Calculated properties

Within r2SCAN+U, Al3MoO6 [Ia-3, cubic] is found to have a ΔH_f of -2.95 eV atom⁻¹. Within r2SCAN meta-GGA, TiPt6Zn [P4/mmm, tetragonal] is found to have a volume-specific absorption cross-section σ_abs/V of a small sphere in H₂O (400–700 nm) of 7.9 μm²/μm³ and a volume-specific absorption cross-section σ_abs/V of a small sphere in H₂O (700–1350 nm) of 3.1 μm²/μm³. YMg14Nb [Amm2, orthorhombic] was studied in r2SCAN meta-GGA, where its principal component of the electric field gradient at the yttrium site equals 2.69 ×10²¹ V/m², its EFG asymmetry (Y) equals 0.66, its principal component of the electric field gradient at the niobium site equals 3.30 ×10²¹ V/m², its EFG asymmetry (Nb) equals 0.30, its magnitude of the Nb quadrupole coupling constant equals 25.6 MHz and its highest pure quadrupole resonance frequency of niobium equals 4.23 MHz. SrScIrO6 [P312] (at 300 K) was studied in r2SCAN meta-GGA, where its 50% thermal conductivity accumulation frequency at 100 nm grain size equals 61 cm^-1 and its 90% thermal conductivity accumulation frequency at 100 nm grain size equals 235 cm^-1. Bi3ScO6 [P21/c] was studied in r2SCAN meta-GGA, where its Froehlich coupling parameter of the electron polaron equals 2.01, its conduction-band polaron binding energy equals 98 meV, its electron polaron effective mass equals 0.81 m_0, its Fröhlich coupling constant α for holes equals 2.80, its E_bind of the hole polaron equals 138 meV and its hole effective mass including the polaron correction equals 1.9 m_0. Gd3Ni6Ga2 [Im-3m, cubic] was studied in r2SCAN meta-GGA, where its theoretical density equals 9.13 g/cc, its formation energy ΔE_cp relative to the most competing phases equals -11 meV per atom, its cohesion energy equals 4.63 eV atom⁻¹ and its D(E_F) equals 0.37 per eV per atom. LiBi3O4At2 [Amm2, orthorhombic] was studied in r2SCAN shifted to the HSE06 gap with spin–orbit coupling, where its zero-frequency electronic refractive index equals 2.84, its high-frequency dielectric constant ε_∞ equals 8.07, its n(589 nm) equals 3.05, its double refraction at long wavelengths equals 0.303, its birefringence at a wavelength of 589 nm equals 0.158 and its direct absorption onset at α = 1 μm⁻¹ equals 1.07 eV. Within r2SCAN meta-GGA, LiCaSbSiO6 [P42/n] is found to have a total magnetic moment per atom of 0.00 μB/atom. EuTe [Pm-3m, cubic] was studied in r2SCAN+rVV10, where its intraband plasma frequency equals 1.35 eV, its Fermi velocity v_F (rms) equals 3.29 ×10⁵ m/s, its bulk resistivity × electron mean free path equals 96.1 ×10⁻¹⁶ Ω m² and its current spin polarization equals 100 %. Co4B3 [C2/c, monoclinic] was studied in r2SCAN meta-GGA, where its bulk modulus B equals 261 GPa. α-V3S (110) on a cubic PbS (100) substrate was studied in r2SCAN+rVV10, where its shortest film–substrate distance equals 2.27 Å. CaAgGa2Al [I-4m2, tetragonal] was studied in r2SCAN meta-GGA, where its volume-specific absorption cross-section σ_abs/V of a small sphere in H₂O (400–700 nm) equals 14 μm²/μm³ and its volume-specific absorption cross-section σ_abs/V of a small sphere in H₂O (700–1350 nm) equals 8.4 μm²/μm³. Zr2PtAuAl2 [P-6m2] was studied in r2SCAN meta-GGA, where its normalized volume derivative of the magnetic moment, (V/M)(dM/dV) equals -0.92 and its bulk modulus of elasticity equals 139 GPa. B2 TbZn (110) on a tetragonal ZnSnAs2 (110) substrate was studied in r2SCAN+rVV10 (remark: this method failed a lab check: work of separation), where its work of interfacial separation equals 2.16 J/m². Within DFT (PBEsol), Mg2Ga [Pnma, orthorhombic] is found to have a ΔH_f of -0.14 eV atom⁻¹. When Mg2Ga (P-62c) is measured, the formation enthalpy is -35.1 kJ/mol (referred to solid Mg and solid Ga). Within r2SCAN meta-GGA, Ca2OTe [P4/nmm] is found to have a high-frequency dielectric constant ε_∞ of 5.12, a lattice contribution to the permittivity ε_latt of 8.13, a RI of 2.26, an optical birefringence of 0.111, a below-bandgap Fresnel reflectance of 0.150 and an optical polarizability of 12.7 Å³ per formula unit.